{"formula": "Ca2TiNbO6", "sg": "P4/mmm", "xc": "MACE-MPA-0 (machine-learned potential)", "cell volume [Å³]": 125.3, "number of formula units Z": 1, "volume per atom [Å³]": 12.53}
{"formula": "TiOBr", "sg": "Pmmn", "xc": "r2SCAN+U+rVV10", "cell volume (Z = 2) [Å³]": 113.2, "volume per atom [Å³]": 18.86}
{"formula": "Ba2InSi3", "sg": "Cm", "xc": "PET-OMat-S (machine-learned potential)", "cell volume (Z = 2) [Å³]": 347.2}
{"formula": "LiCaY3GeS4", "sg": "Cm", "xc": "HSEsol", "cell volume [Å³]": 435.6, "number of formula units Z": 2}
{"formula": "AsOBr", "sg": "C2", "xc": "r2SCAN+rVV10", "cell volume [Å³]": 282.0, "number of atoms in the cell": 12, "volume per atom [Å³]": 23.50}
{"formula": "HfTiN2", "sg": "Pmmn", "xc": "GGA-PBE", "cell volume [Å³]": 86.25, "number of formula units Z": 2, "volume per atom [Å³]": 10.78}
{"formula": "HgIn2Te4", "sg": "I-42m", "xc": "PBEsol, at 300 K with vibrations, on the crystal relaxed again in that", "cell volume (14 atoms) [Å³]": 483.4}
{"formula": "Cd5Cu", "sg": "P4/mmm", "xc": "r²SCAN", "cell volume [Å³]": 117.8, "number of atoms in the cell": 6}
{"formula": "Rb2AgNp3S8", "sg": "P1", "xc": "r2SCAN+rVV10", "cell volume (Z = 1) [Å³]": 422.5, "volume per atom [Å³]": 30.18}
{"formula": "TaVMoRu", "sg": "F-43m", "xc": "GGA-PBEsol", "cell volume [Å³]": 235.6, "number of atoms in the cell": 16}
{"formula": "hexagonal La2O3", "xc": "BEEF-vdW", "cell volume [Å³]": 84.30, "number of formula units Z": 1}
{"formula": "ZnHfN2", "sg": "I-42d", "xc": "DFT-LDA", "cell volume [Å³]": 206.7, "number of atoms in the cell": 16}
{"formula": "Rb2Te5", "sg": "C2/m", "xc": "r2SCAN+rVV10", "cell volume (14 atoms) [Å³]": 544.0}
{"formula": "monoclinic InVO4", "sg": "C2/m", "xc": "r2SCAN+rVV10", "cell volume [Å³]": 657.1, "number of atoms in the cell": 48, "volume per atom [Å³]": 13.69}
{"formula": "Ta9S16", "sg": "P63mc", "xc": "r2SCAN+rVV10", "cell volume [Å³]": 931.0, "number of formula units Z": 2}
{"formula": "TiIrPd2Si4", "sg": "Pm", "xc": "GGA-PBEsol", "cell volume (Z = 1) [Å³]": 112.8, "volume per atom [Å³]": 14.10}
{"formula": "AgGa3", "sg": "P4/mmm", "xc": "GGA-PBEsol", "cell volume (Z = 1) [Å³]": 68.43}
{"formula": "Na4Ag2VCl8", "sg": "I4/mmm", "xc": "r2SCAN+rVV10", "cell volume (30 atoms) [Å³]": 665.7}
{"formula": "OsSbSe", "sg": "P2_1/c", "xc": "PET-OMAD-S (machine-learned potential)", "cell volume (12 atoms) [Å³]": 237.7}
{"formula": "Zr5Sn3", "sg": "P6_3/mcm", "xc": "GGA-PBE", "cell volume (Z = 2) [Å³]": 366.4, "volume per atom [Å³]": 22.90}
{"formula": "Ir5Ni", "sg": "Pm", "xc": "GGA-PBEsol", "cell volume [Å³]": 81.69, "number of formula units Z": 1}
{"formula": "SrRh2Zn5", "sg": "Immm", "xc": "r²SCAN", "cell volume [Å³]": 297.9, "number of formula units Z": 2}
{"formula": "IrCo4", "sg": "C2/m", "xc": "PET-OMat-S (machine-learned potential)", "cell volume (10 atoms) [Å³]": 117.2, "volume per atom [Å³]": 11.72}
{"formula": "BaPd2Al2", "sg": "I4/mmm", "xc": "r²SCAN", "cell volume (10 atoms) [Å³]": 219.5}
{"formula": "ordered AgIn0.5Ga0.5Te2", "sg": "I-4", "xc": "r2SCANh", "cell volume [Å³]": 515.7, "number of atoms in the cell": 16, "volume per atom [Å³]": 32.23}
{"formula": "α-Sn", "sg": "Fd-3m", "xc": "GGA-PBEsol", "cell volume [Å³]": 277.5, "number of atoms in the cell": 8, "volume per atom [Å³]": 34.68}
{"formula": "PtNiCu3", "sg": "R3m", "xc": "EAM (force field)", "cell volume (hexagonal axes) [Å³]": 182.0, "number of formula units Z": 3}
{"formula": "SnPbTi2O6", "sg": "P4mm", "xc": "r²SCAN", "cell volume (Z = 1) [Å³]": 133.3, "volume per atom [Å³]": 13.33}
{"formula": "CuAgSb", "sg": "P4/nmm", "xc": "r²SCAN", "cell volume [Å³]": 110.8, "number of atoms in the cell": 6, "volume per atom [Å³]": 18.47}
{"formula": "Hg3S2Te", "sg": "I-4m2", "xc": "GGA-PBE", "cell volume (12 atoms) [Å³]": 359.9}
{"formula": "PCl3", "sg": "P-1", "xc": "r2SCAN+D3(BJ)", "cell volume [Å³]": 222.7, "number of atoms in the cell": 8}
{"formula": "RbCuMgF6", "sg": "Imma", "xc": "r²SCAN", "cell volume (36 atoms) [Å³]": 516.2}